Simulation summary

Within DFT-r2SCAN, CuIN (Pnnm) is found to have a mass that the first step takes up as O2 of 1.6 %.
Within r²SCAN+rVV10, AuPtSe$_3$ (C2/m) is found to have a mass that the first step takes up as O2 of 5.1 %.